DFT results

CrCd2LiF8 in Cmmm, No. 65 / r2SCAN+U / electron mass parallel to the a-axis 0.95 m_e / electron effective mass m_e* along the b direction 2.4 m_e / effective electron mass in the c direction 4.4 m_e
Sc3Pd2Ge4 in C2/m / r2SCAN / Sc 3d partial density of states at the Fermi level per eV per Sc atom 0.50 / Pd 4d partial density of states at the Fermi level per eV per Pd atom 0.19 / Ge 4s partial density of states at the Fermi level per eV per Ge atom 0.020 / Ge 4p partial density of states at the Fermi level per eV per Ge atom 0.21
PbGeSn2Se3Te in Amm2, No. 38 / rVV10 / calculated energy gap 0.5 eV
Al2CoFe4Ti in R3m, No. 160 / r2SCAN / max. atomic moment 2.78 μ_B / magnetization 1.08 T / absolute value of the spin polarization at E_F 47 % / energy advantage of parallel spin alignment over the best alternative arrangement 15 meV per magnetic atom